First-principles data

- (001) ZrFe₂Si₂ surface (space group I4/mmm), without spin polarization: DFT (r2SCAN) work function 3.3 eV
- CaAu4Si2 (space group Cmmm), (110) surface, ending in half a plane of Ca over Au: DFT (r2SCAN) work function 3.8 eV
- (100) RuNi₄Al₅ surface (space group C2/m), 5.9 Å thick layer: r²SCAN+rVV10 work function 4.4 eV
- (101) kesterite copper zinc tin selenide surface (space group I-4), terminated by half a plane of Cu over Se and Cu: DFT (r2SCAN) work function 5.2 eV
- (0001) CaAu₃Al₇ surface (space group R-3c), terminated by half a plane of Ca over 3 Al: DFT (r2SCAN) work function 3.6 eV
- SrCa3IrO6 (space group C2), (010) surface, ending in Ca2O2 over Ca: DFT (r2SCAN) work function 3.2 eV
- (310) MgPd₂In₃ surface (space group Cmcm): DFT (r2SCAN) work function 3.9 eV
- Tl2Cu2ZrTe4 (space group C2/m), (40-3) surface: DFT (r2SCAN) work function 4.5 eV